First-principles data

We ran r²SCAN on Nb2RuB2 in P4/mnc, No. 128 and found that its shear modulus is 161 GPa, its modulus of elasticity is 406 GPa, its Poisson's ratio is 0.26, its ρ_calc is 8.64 g cm⁻³, its inverse volume compressibility is 283 GPa and its universal elastic anisotropy index is 0.16.
We ran r²SCAN+U on RbKMnF6 in F-43m, No. 216 and found that its shear modulus is 10.0 GPa, its modulus of elasticity is 26.1 GPa, its Poisson's ratio is 0.30, its ρ_calc is 3.39 g cm⁻³, its inverse volume compressibility is 21.8 GPa and its universal elastic anisotropy index is 0.02.
When Sr4GaSi3 in Pmm2, No. 25 is calculated with r²SCAN, the shear modulus is 33 GPa and the modulus of elasticity is 78 GPa.
When Y4TiIr5 in P4/mmm, No. 123 is calculated with r²SCAN, the shear modulus is 58.8 GPa, the modulus of elasticity is 156 GPa, the Poisson's ratio is 0.33, the ρ_calc is 12 g cm⁻³, the inverse volume compressibility is 152 GPa and the universal elastic anisotropy index is 0.05.